Calculated properties

intermetallic TiCo (#221) / MACE-MPA-0 (machine-learned potential) (remark: not the ground state) / unit cell volume (Z = 1): 26.54 Å³ / volume per atom: 13.27 Å³
ScMg (Pmmn) / r²SCAN / cell volume (8 atoms): 188.8 Å³
intermetallic Zr4CoZn (#124) / r²SCAN / unit-cell volume (Z = 2): 231.2 Å³
K4Se3 (potassium selenide) (#166) / r²SCAN+rVV10 / unit-cell volume (hexagonal axes): 715.7 Å³ / number of formula units Z: 3 / volume per atom: 34.08 Å³
In2Ga3Al3As8 (indium gallium aluminum arsenide) (#156) / HSE / volume of the conventional unit cell: 385.6 Å³ / number of formula units Z: 1
Li2BaCaP2 (lithium barium calcium phosphide) (#12) / GGA-PBEsol / conventional cell volume: 256.1 Å³ / number of atoms in the cell: 12
Ta15NbW16O87Te (#8) / r²SCAN+rVV10 / volume of the unit cell: 3751 Å³ / number of atoms in the cell: 240
Cr4MoN5 (chromium molybdenum nitride) (#166) / MACE-MPA-0 (machine-learned potential) / unit cell volume (hexagonal axes): 272.3 Å³ / number of atoms in the cell: 30 / volume per atom: 9.078 Å³
Pb2AgCuS2F2 (#115) / GGA-PBEsol / volume of the conventional unit cell (8 atoms): 139.8 Å³
MgZrAs2Se6 (#166) / r²SCAN+rVV10 / unit cell volume (hexagonal axes, 30 atoms): 704.4 Å³
intermetallic DyMn2CuAl2 (#51) / GGA-PBE / conventional cell volume (Z = 2): 205.7 Å³
KLaScTaO6 (#99) / MACE-MPA-0 (machine-learned potential) / unit cell volume (Z = 1): 136.3 Å³
intermetallic Fe2CoPdNi4 (#123) / DFT-LDA / unit cell volume: 86.63 Å³ / number of formula units Z: 1 / volume per atom: 10.83 Å³
CrB4 (chromium boride) (#71) / vdW-DF3-opt1 / cell volume V (10 atoms): 73.63 Å³
intermetallic HfMoMn (#74) / r²SCAN / volume of the unit cell: 197.9 Å³ / number of atoms in the cell: 12 / volume per atom: 16.49 Å³
KBr (potassium bromide) (#194) / r²SCAN / unit-cell volume: 144.7 Å³ / number of atoms in the cell: 4 / volume per atom: 36.17 Å³